{"formula": "Ti4ZnPt", "sg": "Cmmm", "xc": "SOGGA", "cell volume [Å³]": 185.2, "number of atoms in the cell": 12}
{"formula": "Y2Ni2Ir2P3", "sg": "#119", "xc": "r²SCAN", "unit cell volume [Å³]": 283.7, "number of atoms in the cell": 18}
{"formula": "FeRhPd", "sg": "#129", "xc": "MACE-MPA-0 (machine-learned potential)", "volume of the unit cell (6 atoms) [Å³]": 84.78}
{"formula": "Fe3O3(OH)2", "sg": "#11", "xc": "r2SCAN+U", "volume of the conventional unit cell [Å³]": 191.8, "number of atoms in the cell": 20, "volume per atom [Å³]": 9.590}
{"formula": "K5Na3S4", "sg": "#6", "xc": "HSEsol", "unit-cell volume [Å³]": 308.8, "number of formula units Z": 1}
{"formula": "Cd2Sn2AsSb3", "sg": "#5", "xc": "r²SCAN", "conventional cell volume [Å³]": 531.7, "number of formula units Z": 2, "volume per atom [Å³]": 33.23}
{"formula": "Ni2Au2CdGe", "sg": "#187", "xc": "MACE-MPA-0 (machine-learned potential)", "unit cell volume (6 atoms) [Å³]": 94.19}
{"formula": "LaBiAl2O6", "sg": "#44", "xc": "PBEsol", "volume of the unit cell [Å³]": 217.5, "number of atoms in the cell": 20}